Simulation summary

Sc3GeN2 [P63/mmc] (temperature: 300) was studied in HSE06 hybrid DFT, where its 4-phonon scattering normalised by total scattering for heat-transporting modes at room temperature (phonon Boltzmann equation, HSE06 hybrid DFT) equals 10.8 % and its mean free path above which phonons carry half of the heat at room temperature (Boltzmann transport, HSE06) equals 47.3 nm.